formula  symmetry  case  theory  median phonon mean free path for heat conduction [nm]  median phonon group velocity (heat-carrying modes) [km/s]  median phonon lifetime (heat-carrying modes) [ps]
monoclinic Nb6C5  C2/m  at 600 K  r2SCAN  48  2.9  22